First-principles data

Ce3Si6N11 in P4bm
functional: r2SCAN meta-GGA
density: 4.95 g/cm³
energy above competing phases: -27 meV/atom
cohesive energy: 6.13 eV/atom

Zr$_2$HfN in P6$_3$/mmc, no. 194
functional: r2SCAN meta-GGA
density: 8.72 g/cm³
energy above competing phases: 82 meV/atom
cohesive energy: 6.61 eV/atom
states at Fermi level: 0.81 per eV per atom

BaAgCu2F8 in I-4
functional: r2SCAN meta-GGA
density: 5.41 g/cm³

thallium bismuth telluride (TlBiTe$_2$) in R$\bar{3}$m, no. 166
functional: r2SCAN+rVV10
density: 8.00 g/cm³
cohesive energy: 2.82 eV/atom
measured: density 8.06 g/cm³ (rhombohedral, experimental density)

AgAlTe2 in I-42d
functional: r2SCAN meta-GGA
density: 5.27 g/cm³
energy above competing phases: -46 meV/atom
cohesive energy: 3.19 eV/atom

RuO3 in R-3c
functional: r2SCAN+rVV10
density: 5.78 g/cm³
cohesive energy: 4.62 eV/atom
states at Fermi level: 0.407 per eV per atom

MoLiO$_2$ in Cmc2$_1$, no. 36
functional: r2SCAN+U
density: 5.06 g/cm³
energy above competing phases: 21 meV/atom

PtFe$_4$ in I4/mmm, no. 139
functional: r2SCAN meta-GGA
density: 10.96 g/cm³
energy above competing phases: 33 meV/atom
cohesive energy: 5.01 eV/atom
states at Fermi level: 0.65 per eV per atom

Ga$_4$RuCo$_3$ in Pmmm, no. 47
functional: r2SCAN meta-GGA
density: 9.46 g/cm³
energy above competing phases: 28 meV/atom
cohesive energy: 4.21 eV/atom
states at Fermi level: 0.25 per eV per atom

BiAgSe in Pnma, no. 62
functional: r2SCAN meta-GGA
density: 7.087 g/cm³
mean distance to the nearest neighbour: 2.642 Å
lattice constant a: 12.72 Å
lattice constant b: 4.513 Å
lattice constant c: 6.462 Å
mean distance from the Bi site to its 4 nearest neighbours: 2.962 Å

MnGd$_2$N$_2$ in I4/mmm, no. 139
functional: r2SCAN meta-GGA
density: 8.43 g/cm³
energy above competing phases: 16 meV/atom
cohesive energy: 5.58 eV/atom
states at Fermi level: 0.19 per eV per atom

SnPt$_2$H$_2$ in I4/mmm, no. 139
functional: r2SCAN+rVV10
density: 14.19 g/cm³
energy above competing phases: 377 meV/atom
cohesive energy: 3.99 eV/atom
states at Fermi level: 0.29 per eV per atom